Computed values

Compound & Symmetry & System & Functional & Remark & Result & lab value \\
\hline
CaPt(PO4)2 & P-3, no. 147 & - & DFT-r2SCAN & - & mean Bader basin volume (Ca) 12.9 Å³; mean Bader basin volume (Pt) 12.2 Å³; mean Bader basin volume (P) 2.8 Å³; mean Bader basin volume (O) 13.5 Å³ & - \\
Tl3BS3 & P21/m, no. 11 & - & DFT-r2SCAN & - & electron Frohlich coupling 1.70; electron polaron binding 33 meV; electron polaron mass 0.48 m_e; hole Frohlich coupling 2.25; hole polaron binding 43 meV; hole polaron mass 0.99 m_e & - \\
Y2HfSi2 & P4/mbm & - & DFT-r2SCAN & - & unscreened plasma energy of free electrons 2.80 eV; least unscreened plasma energy over polarisations 2.43 eV; lowest plasmon 15.53 eV; sunlight absorbed by an opaque piece 53 %; daylight through a 10 nm film 28 %; width of hyperbolic range 0.00 eV & - \\
α-Bi2Te3 & - & uniaxial strain ∥ [1-100]: -2.4% & GFN1-xTB (tight binding) & - & lowest optical phonon at the zone centre (negative if imaginary) 44.75 cm⁻¹ & - \\
magnesium vanadium oxide MgVO3 & Cmcm, no. 63 & neutral vacant vanadium site, V-rich chemical potentials & r²SCAN+U & - & change of net moment 5 μB & - \\
UP2S7 & Fddd & - & DFT-HSE06 & - & theoretical least direct gap 2.51 eV & - \\
ThOSe & P4/nmm, no. 129 & F-for-O substitution, in the growth regime where the defect forms most readily & r²SCAN with HSE06 band edges & Its formation energy is below zero at every Fermi level, so either the crystal takes up this defect in bulk, or a competing phase that would limit it isn't listed & formation energy with Fermi level at valence band top (charge +1) -1.86 eV; formation energy with Fermi level at valence band top (charge 0) -0.27 eV & - \\
Li3PSe4 & I-42m, no. 121 & - & DFT-r2SCAN & - & energy of formation -0.91 eV/atom & - \\
magnesium tungsten nitride Mg3WN4 & Pmn21, no. 31 & N self-interstitial & r²SCAN with HSE06 band edges & further charges may be stable & transition level below conduction band (+3/+2) 4.75 eV; transition level above valence band (+2/+1) 0.55 eV; transition level below conduction band (+2/+1) 4.28 eV; transition level above valence band (+1/0) 1.34 eV; transition level below conduction band (+1/0) 3.49 eV & - \\
Ti3Ga/a-ZrO2 interface & - & - & DFT-r2SCAN & a learned potential made the glass & work function of the parted electrode 3.58 eV; unrelaxed work of separation 4.07 J/m² & - \\
CsHSb2MoO9 & P21/c, no. 14 & - & WC & doubtful: it includes the strain energy of another functional's geometry & energy of formation -1.54 eV/atom & - \\
beryllium iron fluoride BeFeF5 & Pnma, no. 62 & - & r²SCAN+U & - & volume 14.2 Å³/atom & - \\
zinc telluride ZnTe & P6422, no. 181 & - & DFT-r2SCAN & - & electronic permittivity by r2SCAN 10.86 & ZnTe (sphalerite, F-43m): electronic permittivity 7.28 \\
Li2GeCl4 & I4/mmm, no. 139 & at the lattice parameters of Li2GeBr4 & DFT-HSE06 & - & mean electron mass 0.30 m_e & - \\
intermetallic V12GaSn3 & Pmmm, no. 47 & recoil-free γ-ray resonance absorption by tin-119 & DFT-r2SCAN & - & mean isomer shift against CaSnO3 or SnO2 1.45 mm/s & - \\
intermetallic YPt8Ag3 & R3m, no. 160 & - & DFT-r2SCAN & - & reflectance (450 nm) 55 %; reflectance (550 nm) 61 %; reflectance (633 nm) 62 %; reflectance (650 nm) 63 % & - \\
intermetallic NbRh2Cu3Al2 & P3m1, no. 156 & - & SevenNet-0 (machine-learned potential) & - & lowest optical phonon at the zone centre (negative if imaginary) 63.63 cm⁻¹ & - \\
Ag2CdSiSe2S2(010) surface & Fmm2, no. 42 & a half layer of Ag termination above Se & DFT-r2SCAN & - & surface energy 0.45 J/m2 & - \\
PbVOBr4 & C2, no. 5 & - & r²SCAN+U+rVV10 & - & mean electron mass 4.00 m_e & - \\
Cr2GeS4 & Fd-3m & - & DFT-r2SCAN & - & states at the Fermi level 0.36 per eV per atom & - \\
AgBiSeS & P63mc, no. 186 & - & r²SCAN + spin-orbit coupling & The undoped crystal's own electrons and holes change the coefficient by 10 μV/K or more up to 10¹⁹ per cm³ at 600 K and up to 10²⁰ at 900 K, and the second set's often at heavier doping and lower temperature too. Those values, of which some even have their sign reversed, hang on the gap, and on giving electrons and holes the same relaxation time. r2SCAN usually makes a gap too narrow. HSE06 gives these bands a gap of 0.85 eV & undoped Seebeck coefficient (600 K) -336 μV/K; undoped Seebeck coefficient (900 K) -209 μV/K & - \\
CuGeSb & P213, no. 198 & - & DFT-HSE06 & - & volume 19.7 Å³/atom & - \\
intermetallic Mg3PtAg2 & P-3m1, no. 164 & - & DFT-r2SCAN & - & theoretical band gap 0.00 eV & - \\
Na3BiSe3 & Pnma & - & r²SCAN+rVV10 & - & density 4.62 g/cm³; energy above competing phases 69 meV/atom; cohesive energy 2.97 eV/atom & - \\